DFT results

We ran r2SCAN+rVV10 on Be<sub>4</sub>Si<sub>3</sub>S<sub>10</sub> [C222] and found that its average volume per atom is 17 A^3/atom.